Simulation summary

hexagonal Zr4N2SbS (P-6m2); SevenNet-0 (machine-learned potential); C44 61.00 GPa; Poisson's ratio (Hill) 0.332; polycrystalline longitudinal sound velocity 5.547 km/s; polycrystalline transverse sound velocity 2.781 km/s; Debye temperature ΘD from the average sound velocity 365.7 K
rhombohedral CrCu3Cs2F12 (R-3m); r2SCAN+U; magnetic moment per atom 0.07 μB per atom
Al2CS (I-42d); r2SCAN+rVV10; formation energy from the elements -0.73 eV atom⁻¹
tetragonal Bi5PdBa2 (I4mm); r2SCAN+rVV10; reflectance at 450 nm 50 %; reflectance at 550 nm 60 %; reflectance at 633 nm 61 %; reflectance at 650 nm 61 %